The neutral point defect V_Ir in orthorhombic IrO5W (space group Amm2) (28-atom cell, μi = μi(pure element)) was studied in DFT (r2SCAN), where its defect formation energy equals 2.0 eV. Within DFT (r2SCAN), Mn2CoSnC (space group C2/m) is found to have a mean atomic volume of 13 A^3/atom. tetragonal Co9Si2Th (space group I4_1/amd) was studied in DFT (r2SCAN), where its computed energy gap including spin-orbit interaction equals 0.00 eV. orthorhombic B2LaRu2 (space group Fddd) was studied in DFT (r2SCAN), where its a-axis plasma energy equals 2.1 eV, its ωp (E ∥ b) equals 3.0 eV and its plasma energy along the c axis equals 3.1 eV. Within DFT (r2SCAN), monoclinic Ga2La5Sn5 (space group C2/m) is found to have a 400–700 nm absorption cross section per volume of a sphere in water in the small-particle limit of 15 μm²/μm³ and a 700–1350 nm absorption cross section per volume of a sphere in water in the small-particle limit of 5.1 μm²/μm³. hexagonal Co6LaY2 (space group P6/mmm) was studied in DFT (r2SCAN), where its DOS at EF equals 0.26 per eV per atom. monoclinic Br3F2HRb6 (space group C2/m) was studied in r2SCAN+rVV10, where its hole effective mass at 7 degrees from the direction perpendicular to the ab plane equals 5.3 m₀, its hole eff. mass (7° from a) equals 15 m₀ and its hole effective mass along b equals 16 m₀. The point defect V_O in monoclinic C9H5CrNO4 (space group P2_1/c) (atomic position 4e: 0.45, 0.62, 0.05) was studied in r2SCAN+rVV10 with HSE06 band edges, where its 0–0 transition energy for hole capture starting from charge state -1 equals 2.32 eV, its reorganization energy for hole capture by the q = -1 defect equals 0.51 eV, its average phonon energy for hole capture in charge state -1 equals 84 meV, its classical activation barrier to radiationless hole capture at a centre of charge -1 equals 1.60 eV, its PL peak position for radiative hole capture by the -1 charge state equals 1.81 eV and its PL band width W(300 K) for hole capture by the -1 state equals 0.51 eV. Within DFT (PBEsol), orthorhombic S5SnZn4 (space group Imm2) (lattice fixed to that of SnZn4Se5) is found to have a lowest zone-center optical phonon frequency (negative if imaginary) of -93.13 cm^-1. Within r2SCAN+rVV10, GeSb2Te4(0001) [R-3m] with a K(111) [Im-3m] overlayer is found to have a shortest nearest-neighbor distance across the interface of 3.47 Å. Within r2SCAN+rVV10 with HSE06 band edges, the point defect In_Ga in chalcopyrite In0.5Ga0.5As (at the chemical potential limit most favorable to the defect) is found to have a formation energy at the VBM for charge state 0 of 0.08 eV. Within r2SCAN+rVV10, orthorhombic ordered Ge0.75Si0.25Te (space group Pmn2_1) is found to have a convex hull distance ΔE_hull of 110 meV atom⁻¹, an E_coh per atom of 3.34 eV atom⁻¹, a density ρ of 5.99 g/cm3 and a ΔHf (incl. SOC) of 0.044 eV atom⁻¹.